Calculated properties

| formula | symmetry | system | theory | median mean free path Λ of thermal energy carriers [nm] | median group velocity of heat-carrying phonons [km s⁻¹] | τ_median of heat-conducting phonons [ps] |
|---|---|---|---|---|---|---|
| Ba₂Cu₂O₅ | Pna2₁ | at 300 K | DFT (r2SCAN) | 38 | 1.7 | 17 |
| Mg2BN2Cl | Pbca | at 300 K | DFT (r2SCAN) | 22 | 3.4 | 6.3 |